Computed values

Formula; Space group; Functional; Result
CdTiO3; Pmc21; r2SCAN; "nearest-neighbour Ti–O distance 1.89 Å; nearest-neighbour Cd–O distance 2.23 Å"
Ca2AlTiO5; Cc; r2SCAN+U; "nearest-neighbour Al–O distance 1.74 Å; nearest-neighbour Ti–O distance 1.94 Å; nearest-neighbour Ca–O distance 2.30 Å"
La3CuGa10; Pmmm; r2SCAN; "smallest gallium–gallium separation d_min 2.45 Å; nearest-neighbour Cu–Ga distance 2.52 Å; nearest-neighbour La–Ga distance 3.26 Å"
Cr2Ni9Ge; P4/mmm; r2SCAN; "nearest-neighbour Cr–Ni distance 2.49 Å; nearest-neighbour Ni–Ge distance 2.49 Å; smallest nickel–nickel separation d_min 2.49 Å"
Hf2Nb4C3As3; C2/c; r2SCAN; "nearest-neighbour Nb–C distance 2.25 Å; nearest-neighbour Hf–C distance 2.28 Å; nearest-neighbour Hf–As distance 2.68 Å"
AgNb3S6; P63/mcm; r2SCAN; "nearest-neighbour Nb–S distance 2.47 Å; nearest-neighbour Ag–S distance 2.68 Å"
Rb3Tl3GeO8; R-3m; r2SCAN; "nearest-neighbour Ge–O distance 1.97 Å; nearest-neighbour Tl–O distance 2.25 Å; nearest-neighbour Rb–O distance 2.84 Å"
CoPtAl2; Fm-3m; r2SCAN; "nearest-neighbour Co–Al distance 2.58 Å; nearest-neighbour Pt–Al distance 2.58 Å"
Sr3WN4; Pbca; r2SCAN; "nearest-neighbour W–N distance 1.86 Å; nearest-neighbour Sr–N distance 2.51 Å"
Dy2Sb5; P21/m; r2SCAN+rVV10; "smallest antimony–antimony separation d_min 2.83 Å; nearest-neighbour Dy–Sb distance 3.09 Å"
Cu2OSe; Cmcm; r2SCAN; "nearest-neighbour Cu–O distance 1.88 Å; nearest-neighbour Cu–Se distance 2.37 Å"
KY2OsO6; P21/c; r2SCAN; "nearest-neighbour Os–O distance 1.93 Å; nearest-neighbour Y–O distance 2.21 Å; nearest-neighbour K–O distance 2.39 Å"
Zr6AgAl; I4/mmm; r2SCAN; "nearest-neighbour Zr–Ag distance 3.01 Å; nearest-neighbour Zr–Al distance 3.01 Å; smallest zirconium–zirconium separation d_min 3.18 Å"
Ba3Zn3In2; Cmcm; r2SCAN; "nearest-neighbour Zn–In distance 2.72 Å; smallest zinc–zinc separation d_min 2.86 Å; nearest-neighbour Ba–Zn distance 3.40 Å"
Ba3Bi2Te2S4; R-3m; r2SCAN+rVV10; "nearest-neighbour Bi–Te distance 3.06 Å; nearest-neighbour Bi–S distance 3.07 Å; nearest-neighbour Ba–S distance 3.14 Å"
La2Au3Ge; Fmmm; r2SCAN; "nearest-neighbour Au–Ge distance 2.57 Å; nearest-neighbour La–Au distance 3.27 Å"
Sr2PdGe3; Fmmm; r2SCAN; "nearest-neighbour Pd–Ge distance 2.47 Å; nearest-neighbour Sr–Ge distance 3.36 Å"
LaZn2Al6; P4/mmm; r2SCAN; "smallest zinc–zinc separation d_min 2.52 Å; nearest-neighbour Zn–Al distance 2.60 Å; smallest aluminum–aluminum separation d_min 2.86 Å; nearest-neighbour La–Zn distance 3.17 Å"
Y2N; P-3m1; r2SCAN+rVV10; nearest-neighbour Y–N distance 2.42 Å
IrPt2B2; C2/m; r2SCAN; "smallest boron–boron separation d_min 1.99 Å; nearest-neighbour Pt–B distance 2.08 Å; nearest-neighbour Ir–B distance 2.11 Å"
bixbyite-type Sm2O3; -; r2SCAN; nearest-neighbour Sm–O distance 2.32 Å
C30H30Fe2N6O11; C2; r2SCAN+rVV10; "nearest-neighbour H–C distance 1.08 Å; nearest-neighbour C–O distance 1.23 Å; nearest-neighbour N–C distance 1.32 Å; nearest-neighbour Fe–O distance 1.78 Å"
CoSb2F8; C2/m; r2SCAN+U+rVV10; "nearest-neighbour Co–F distance 1.97 Å; nearest-neighbour Sb–F distance 1.97 Å"
HfSnGe2O7; C2; r2SCAN; "nearest-neighbour Ge–O distance 1.75 Å; nearest-neighbour Hf–O distance 2.04 Å; nearest-neighbour Sn–O distance 2.23 Å"